Crystal & Symmetry & Functional & Remark & Result \\
\hline
KSc2NbO6 & R3 & LDA & - & cell volume V (hexagonal axes, 30 atoms) 364.9 Å³ \\
TmAgS$_{2}$ & P-42$_{1}$m, #113 & r2SCAN & - & cell volume V (Z = 2) 168.6 Å³ \\
rhombohedral graphite (C) & R-3m, #166 & r²SCAN+rVV10 & - & cell volume V (hexagonal axes) 52.27 Å³; number of atoms in the cell 6 \\
MgFeRhPt & F-43m, #216 & r2SCAN & - & cell volume V (Z = 4) 228.5 Å³ \\
RuGe4 & I4/mcm & r2SCAN & - & cell volume V (20 atoms) 357.6 Å³; volume per atom 17.88 Å³ \\
B2 NiAl & - & r2SCAN & - & cell volume V 23.42 Å³; number of formula units Z 1 \\
LaMn$_{2}$PdO$_{6}$ & Immm, #71 & r2SCAN & - & cell volume V (Z = 4) 436.4 Å³; volume per atom 10.91 Å³ \\
ScFe4Zn8 & I4/mmm & r2SCAN & - & cell volume V 370.0 Å³; number of atoms in the cell 26 \\
Sc$_{2}$B$_{2}$N & R-3m, #166 & PBEsol & - & cell volume V (hexagonal axes) 155.2 Å³; number of atoms in the cell 15; volume per atom 10.35 Å³ \\
MgCd$_{2}$As$_{2}$ & Ibca, #73 & r2SCAN & - & cell volume V (80 atoms) 2005 Å³ \\
AgCuNi$_{2}$O$_{4}$ & P-6m2, #187 & HSE06 & - & cell volume V 88.24 Å³; number of formula units Z 1 \\
NaMo6Se8 & R-3 & r2SCAN & - & cell volume V (hexagonal axes) 964.4 Å³; number of formula units Z 3; volume per atom 21.43 Å³ \\
ordered MgSe$_{0.5}$Te$_{0.5}$ & R3m, #160 & LAK & - & cell volume V (hexagonal axes) 365.1 Å³; number of atoms in the cell 12; volume per atom 30.43 Å³ \\
TiWAl & Fmm2, #42 & PBE & - & cell volume V 579.1 Å³; number of formula units Z 12 \\
Ta$_{2}$GaC & R3m, #160 & TM & - & cell volume V (hexagonal axes) 168.2 Å³; number of atoms in the cell 12 \\
KScSn$_{2}$O$_{6}$ & Pmm2, #25 & PBE & - & cell volume V 140.6 Å³; number of atoms in the cell 10; volume per atom 14.06 Å³ \\
Hf$_{4}$NiSi & P4/mcc, #124 & r2SCAN & - & cell volume V 218.6 Å³; number of formula units Z 2 \\
fcc In & - & PBE & - & cell volume V 110.2 Å³; number of atoms in the cell 4 \\
VFe$_{6}$Ir & P4/mmm, #123 & PBEsol & doubtful & cell volume V (Z = 1) 93.24 Å³ \\
CsLuZnTe$_{3}$ & Cmcm, #63 & r²SCAN+rVV10 & - & cell volume V 832.3 Å³; number of formula units Z 4 \\
TiVN$_{2}$ & Fd-3m, #227 & r2SCAN & - & cell volume V 594.6 Å³; number of atoms in the cell 64 \\
ordered NiS$_{0.5}$Se$_{0.5}$ & R-3m, #166 & PBEsol & - & cell volume V (hexagonal axes, 12 atoms) 163.0 Å³; volume per atom 13.58 Å³ \\
Cu2CoSnSe4 & Fmm2 & MACE-MPA-0 (machine-learned potential) & - & cell volume V (Z = 4) 735.0 Å³ \\
BaMgHfZrO6 & Pmmm & PBEsol & - & cell volume V 139.6 Å³; number of atoms in the cell 10 \\
TiNb2Mo2Tc2 & I4/mmm & r2SCAN & - & cell volume V 221.8 Å³; number of formula units Z 2 \\
PbThF$_{6}$ & I4$_{1}$/a, #88 & r²SCAN+rVV10 & - & cell volume V (Z = 4) 509.1 Å³; volume per atom 15.91 Å³ \\
Mn$_{5}$B$_{6}$ & Cmmm, #65 & r2SCAN & - & cell volume V 180.8 Å³; number of atoms in the cell 22 \\
Ba2TeSe3 & Immm & r²SCAN+rVV10 & - & cell volume V 398.2 Å³; number of formula units Z 2; volume per atom 33.18 Å³ \\
NbW$_{5}$Mo$_{2}$ & P4$_{2}$/mmc, #131 & PBEsol & - & cell volume V 252.5 Å³; number of formula units Z 2; volume per atom 15.78 Å³ \\
corundum-type In2O3 & R-3c & r²SCAN+rVV10 & - & cell volume V (hexagonal axes, 30 atoms) 379.2 Å³ \\
KLaRu2O6 & Amm2 & r²SCAN+rVV10 & - & cell volume V 241.9 Å³; number of formula units Z 2 \\
Pd$_{2}$InTi & P4/mmm, #123 & r²SCAN-L & - & cell volume V 67.96 Å³; number of formula units Z 1 \\